First-principles data

We ran sX-LDA on monoclinic AlGaSe3 [Cc] and found that its theoretical band gap is 2.11 eV.